{"compound": "Pb2InTe2Br", "space_group": "P21/m", "method": "r2SCAN+rVV10", "volume of the unit cell (12 atoms) [Å³]": 398.3, "volume per atom [Å³]": 33.19}
{"compound": "Ca12Sn3SiO4", "space_group": "P4/mmm", "method": "MACE-MPA-0 (machine-learned potential)", "unit cell volume [Å³]": 455.4, "number of atoms in the cell": 20, "volume per atom [Å³]": 22.77}
{"compound": "ZrMoSi4", "space_group": "P2", "method": "DFT-LDA", "unit cell volume (Z = 3) [Å³]": 259.0}
{"compound": "rutile-type silica", "method": "BKS (force field)", "volume of the unit cell (6 atoms) [Å³]": 45.75, "volume per atom [Å³]": 7.626}
{"compound": "Mg6Eu2YNi9", "space_group": "P6/mmm", "method": "PBE+U", "unit cell volume (18 atoms) [Å³]": 307.6}
{"compound": "NaWO3(OH)·H2O", "space_group": "P21", "method": "r2SCAN+rVV10", "volume of the conventional unit cell (Z = 2) [Å³]": 192.2}
{"compound": "Y2ScGaN", "space_group": "P4/mmm", "method": "PET-MAD-S 1.6 (machine-learned potential)", "unit-cell volume [Å³]": 99.65, "number of formula units Z": 1}
{"compound": "YMg7Zr2", "space_group": "P-6m2", "method": "r2SCAN meta-GGA", "cell volume V [Å³]": 234.3, "number of atoms in the cell": 10, "volume per atom [Å³]": 23.43}
{"compound": "CaSi7N10", "space_group": "Pc", "method": "r2SCAN meta-GGA", "unit cell volume (36 atoms) [Å³]": 425.5}
{"compound": "NaTl2InCl6", "space_group": "I4/m", "method": "r2SCAN+rVV10", "volume of the unit cell [Å³]": 534.2, "number of atoms in the cell": 20}
{"compound": "famatinite-type Cu3SbSe4", "method": "r2SCAN meta-GGA", "conventional cell volume (16 atoms) [Å³]": 362.7, "volume per atom [Å³]": 22.67}
{"compound": "columbite-type cadmium metaniobate", "method": "r2SCAN meta-GGA", "unit cell volume (Z = 4) [Å³]": 448.6}
{"compound": "LuCuAs2", "space_group": "P4/nmm", "method": "r2SCAN meta-GGA", "cell volume V (Z = 2) [Å³]": 143.4}
{"compound": "BaO", "space_group": "P63mc", "method": "r2SCAN meta-GGA", "volume of the conventional unit cell (8 atoms) [Å³]": 195.2}
{"compound": "AgTaTe3", "space_group": "Cmcm", "method": "r2SCAN+rVV10", "unit cell volume (20 atoms) [Å³]": 513.8}
{"compound": "NbPtSe2Te2", "space_group": "P-3m1", "method": "r2SCAN+rVV10", "cell volume V (6 atoms) [Å³]": 146.3}